Calculated properties

β-MoSi2 (P6222) was studied in DFT-LDA, where its unit cell volume (Z = 3) equals 117.3 Å³.
rhombohedral BrNNaTi (R3m) was studied in optB86b-vdW, where its cell volume V (hexagonal axes, Z = 3) equals 192.7 Å³ and its volume per atom equals 16.06 Å³.